When alphaII-vanadyl phosphate is calculated with r2SCAN+rVV10, the cell volume V (14 atoms) is 153.0 Å³.
We ran DFT (PBEsol) on MnRu2As (space group Fm-3m) and found that its cell volume V is 211.5 Å³, its number of formula units Z is 4 and its volume per atom is 13.22 Å³.
We ran DFT (PBE) on rock-salt potassium fluoride and found that its cell volume V (Z = 4) is 158.6 Å³ and its volume per atom is 19.83 Å³.
We ran HSEsol on hcp gold and found that its cell volume V is 34.04 Å³ and its number of atoms in the cell is 2.
We ran DFT (r2SCAN) on Pd6Sn2Si (space group P-62m) and found that its cell volume V is 144.8 Å³ and its number of atoms in the cell is 9.
We ran DFT (r2SCAN) on LaOH (space group F-43m) and found that its cell volume V (Z = 4) is 181.9 Å³ and its volume per atom is 15.16 Å³.
When VMoSi4 (space group Cmmm) is calculated with DFT (r2SCAN), the cell volume V (12 atoms) is 156.0 Å³.
When Mg10TlIn (space group C2) is calculated with DFT (r2SCAN), the cell volume V is 539.4 Å³ and the number of atoms in the cell is 24.